DFT results

Pd23Pt6Sb [I4/mmm] / r2SCAN / saturation magnetic polarisation Js 0.21 T / spin polarization of the density of states at the Fermi level -29 %
Rb2Ce2HfS6 [No. 12] / r²SCAN+rVV10 / saturation magnetic polarisation Js 0.071 T
Ti2NbMo2 [No. 166] / r2SCAN / saturation magnetic polarisation Js 0.043 T / spin polarization of the density of states at the Fermi level -2 %
La3CuO6 [No. 36] / r2SCAN / saturation magnetic polarisation Js 0.15 T
RbKMnCl6 [P312] / r²SCAN+U+rVV10 / saturation magnetic polarisation Js 0.12 T
Cu2VTe3 [No. 12] / r2SCAN / saturation magnetic polarisation Js 0.13 T / spin polarization of the density of states at the Fermi level -6 %
Sr2CaBiO6 [R-3] / r2SCAN / saturation magnetic polarisation Js 0.077 T / spin polarization of the density of states at the Fermi level -100 %
NaZnCrF6 [No. 163] / r²SCAN+U / saturation magnetic polarisation Js 0.31 T
Sr3GdRhO6 [No. 167] / r2SCAN / saturation magnetic polarisation Js 0.52 T
Hf2WB6 [No. 191] / r2SCAN / saturation magnetic polarisation Js 0.065 T / spin polarization of the density of states at the Fermi level -6 %
TaFeCoSn [No. 216] / r2SCAN / saturation magnetic polarisation Js 0.41 T / spin polarization of the density of states at the Fermi level 78 %
Sc9In2Ga [No. 123] / r2SCAN / saturation magnetic polarisation Js 0.25 T / spin polarization of the density of states at the Fermi level 71 %
Cu2ZnIrO6 [R3] / r2SCAN / saturation magnetic polarisation Js 0.12 T / spin polarization of the density of states at the Fermi level -97 %
C28H32Cl2MnN8O2 [No. 2] / r²SCAN+rVV10 / saturation magnetic polarisation Js 0.082 T
Th2Ni17-type Y2Co17 / r2SCAN / saturation magnetic polarisation Js 1.39 T / spin polarization of the density of states at the Fermi level -67 % [measured: saturation magnetisation = 1.26 T (hexagonal, 298 K)]
C22H32CoN2O10 [No. 1] / r²SCAN+rVV10 / saturation magnetic polarisation Js 0.063 T
Pb2InNpCl8 [No. 10] / r²SCAN+U / saturation magnetic polarisation Js 0.12 T
KBaEuWO6 [F-43m] / r2SCAN / saturation magnetic polarisation Js 0.47 T
Gd3Am2O10 [No. 12] / r2SCAN / saturation magnetic polarisation Js 1.69 T / spin polarization of the density of states at the Fermi level 100 %
Sr2TiRuO6 [No. 87] / r2SCAN / saturation magnetic polarisation Js 0.19 T / spin polarization of the density of states at the Fermi level -100 %
YCoCuSi2 [No. 119] / r2SCAN / saturation magnetic polarisation Js 0.22 T / spin polarization of the density of states at the Fermi level -9 %
MgV5O10 [No. 1] / r²SCAN+U / saturation magnetic polarisation Js 0.47 T
Sc2US4 [No. 63] / r2SCAN / saturation magnetic polarisation Js 0.24 T / spin polarization of the density of states at the Fermi level 8 %
Hf3Mn2In3 [No. 189] / r2SCAN / saturation magnetic polarisation Js 0.36 T / spin polarization of the density of states at the Fermi level -20 %